DFT results

compound & symmetry & theory & result \\
\hline
NPSi & Pm & HSEsol & conventional cell volume 83.22 Å³; number of atoms in the cell 6 \\
strontium nickelate & R3̄m & DFT-r2SCAN & conventional cell volume (hexagonal axes) 164.4 Å³; number of formula units Z 3 \\
Al8C2S7O & Cm & DFT-r2SCAN & conventional cell volume (Z = 2) 668.4 Å³ \\
CuAgAl & Pmmm & PET-OMat-S (machine-learned potential) & conventional cell volume (Z = 1) 54.80 Å³ \\
KCo2ScS4 & P-3m1 & DFT-r2SCAN & conventional cell volume (Z = 1) 165.3 Å³ \\
VW₃ & Fm3̄m & DFT-HSE06 & conventional cell volume 241.6 Å³; number of atoms in the cell 16 \\
Cl₆IrMgRb & P312 & DFT-PBEsol & conventional cell volume 250.2 Å³; number of formula units Z 1 \\
Ga₄SSe₂Te & P3m1 & DFT (LDA) & conventional cell volume (8 atoms) 194.3 Å³ \\
O₉Pb₃Ti₂Zr & P4mm & SevenNet-l3i5 (machine-learned potential) & conventional cell volume (15 atoms) 217.5 Å³ \\
NiRhSi₄ & C2/m & DFT-r2SCAN & conventional cell volume 167.8 Å³; number of formula units Z 2 \\
FNi₂O₁₁Re₂RuW & P1̄ & DFT-r2SCAN & conventional cell volume 379.8 Å³; number of formula units Z 2; volume per atom 10.55 Å³ \\
LiCuAs2 & Pna21 & DFT-HSE06 & conventional cell volume (16 atoms) 283.5 Å³ \\